Computed values

According to r2SCAN, Ca4PdAu (P4/mmm, No. 123) has a plasma energy ħω_p of 3.24 eV, a Fermi velocity v_F (rms) of 5.34 ×10⁵ m/s, a ρλ of 25.7 ×10⁻¹⁶ Ω m², a minimum plasma energy ħω_p of 3.19 eV, a maximum plasma frequency of 3.33 eV and a product of resistivity and electron mean free path along the most favourable axis of 25.1 ×10⁻¹⁶ Ω m². At the r2SCAN level, Sr2MgSbO6 (Fm-3m, No. 225) shows a plasma energy ħω_p of 1.94 eV, a Fermi velocity v_F (rms) of 2.20 ×10⁵ m/s, a ρλ of 30.7 ×10⁻¹⁶ Ω m² and a transport spin polarization of -100 %. According to r2SCAN, MgHf5Ru6 (Immm, No. 71) has a plasma energy ħω_p of 4.77 eV, a Fermi velocity v_F (rms) of 6.46 ×10⁵ m/s, a ρλ of 14.8 ×10⁻¹⁶ Ω m², a minimum plasma energy ħω_p of 4.48 eV, a maximum plasma frequency of 5.18 eV and a product of resistivity and electron mean free path along the most favourable axis of 12.6 ×10⁻¹⁶ Ω m². According to r2SCAN, Mg3In5 (I4/mmm, No. 139) has a plasma energy ħω_p of 8.12 eV, a Fermi velocity v_F (rms) of 12.6 ×10⁵ m/s, a ρλ of 9.83 ×10⁻¹⁶ Ω m², a minimum plasma energy ħω_p of 7.73 eV, a maximum plasma frequency of 8.30 eV and a product of resistivity and electron mean free path along the most favourable axis of 9.41 ×10⁻¹⁶ Ω m². At the r²SCAN+rVV10 level, Au2P2Se6 (C2/m, No. 12) shows a plasma energy ħω_p of 1.27 eV, a Fermi velocity v_F (rms) of 2.45 ×10⁵ m/s, a ρλ of 88.6 ×10⁻¹⁶ Ω m², a minimum plasma energy ħω_p of 0.61 eV, a maximum plasma frequency of 1.98 eV and a product of resistivity and electron mean free path along the most favourable axis of 44.6 ×10⁻¹⁶ Ω m². At the r2SCAN level, TaFeIrZn (F-43m, No. 216) shows a plasma energy ħω_p of 1.91 eV, a Fermi velocity v_F (rms) of 1.63 ×10⁵ m/s and a ρλ of 26.0 ×10⁻¹⁶ Ω m². At the r2SCAN level, BaMgGa (Pnma, No. 62) shows a plasma energy ħω_p of 2.83 eV, a Fermi velocity v_F (rms) of 3.11 ×10⁵ m/s, a ρλ of 21.3 ×10⁻¹⁶ Ω m², a minimum plasma energy ħω_p of 2.48 eV, a maximum plasma frequency of 3.14 eV and a product of resistivity and electron mean free path along the most favourable axis of 16.8 ×10⁻¹⁶ Ω m². At the r²SCAN+rVV10 level, La3PI3 (I4_132, No. 214) shows a plasma energy ħω_p of 1.69 eV, a Fermi velocity v_F (rms) of 2.53 ×10⁵ m/s and a ρλ of 47.1 ×10⁻¹⁶ Ω m². According to r2SCAN, Sr5Al (P4/mmm, No. 123) has a plasma energy ħω_p of 1.94 eV, a Fermi velocity v_F (rms) of 4.72 ×10⁵ m/s, a ρλ of 71.5 ×10⁻¹⁶ Ω m², a minimum plasma energy ħω_p of 0.07 eV, a maximum plasma frequency of 2.38 eV and a product of resistivity and electron mean free path along the most favourable axis of 47.8 ×10⁻¹⁶ Ω m². According to r2SCAN, Ca3Ni2Si3 (Cmcm, No. 63) has a plasma energy ħω_p of 3.66 eV, a Fermi velocity v_F (rms) of 4.17 ×10⁵ m/s, a ρλ of 16.7 ×10⁻¹⁶ Ω m², a minimum plasma energy ħω_p of 2.38 eV, a maximum plasma frequency of 4.80 eV and a product of resistivity and electron mean free path along the most favourable axis of 10.1 ×10⁻¹⁶ Ω m². At the r2SCAN level, CaLaIrPd (F-43m, No. 216) shows a plasma energy ħω_p of 2.04 eV, a Fermi velocity v_F (rms) of 4.08 ×10⁵ m/s and a ρλ of 51.4 ×10⁻¹⁶ Ω m². According to r2SCAN, TlPbIrO4 (Imma, No. 74) has a plasma energy ħω_p of 1.13 eV, a Fermi velocity v_F (rms) of 2.73 ×10⁵ m/s, a ρλ of 122 ×10⁻¹⁶ Ω m², a minimum plasma energy ħω_p of 0.76 eV, a maximum plasma frequency of 1.47 eV and a product of resistivity and electron mean free path along the most favourable axis of 75.1 ×10⁻¹⁶ Ω m². According to r2SCAN, LaRuZn (P-62m, No. 189) has a plasma energy ħω_p of 2.70 eV, a Fermi velocity v_F (rms) of 2.97 ×10⁵ m/s, a ρλ of 21.7 ×10⁻¹⁶ Ω m², a minimum plasma energy ħω_p of 2.17 eV, a maximum plasma frequency of 3.54 eV and a product of resistivity and electron mean free path along the most favourable axis of 13.6 ×10⁻¹⁶ Ω m². At the r2SCAN level, La2IrAu3Ge4 (P4mm, No. 99) shows a plasma energy ħω_p of 4.33 eV, a Fermi velocity v_F (rms) of 6.72 ×10⁵ m/s, a ρλ of 18.2 ×10⁻¹⁶ Ω m², a minimum plasma energy ħω_p of 3.28 eV, a maximum plasma frequency of 4.77 eV and a product of resistivity and electron mean free path along the most favourable axis of 15.3 ×10⁻¹⁶ Ω m². According to r2SCAN, HfTe (Pnma) has a plasma energy ħω_p of 2.09 eV, a Fermi velocity v_F (rms) of 3.35 ×10⁵ m/s, a ρλ of 41.0 ×10⁻¹⁶ Ω m², a minimum plasma energy ħω_p of 1.78 eV, a maximum plasma frequency of 2.43 eV and a product of resistivity and electron mean free path along the most favourable axis of 29.7 ×10⁻¹⁶ Ω m². According to r2SCAN, Ca2MgRh4Ga3 (P-4m2) has a plasma energy ħω_p of 3.28 eV, a Fermi velocity v_F (rms) of 5.07 ×10⁵ m/s, a ρλ of 24.4 ×10⁻¹⁶ Ω m², a minimum plasma energy ħω_p of 2.57 eV, a maximum plasma frequency of 3.58 eV and a product of resistivity and electron mean free path along the most favourable axis of 20.4 ×10⁻¹⁶ Ω m².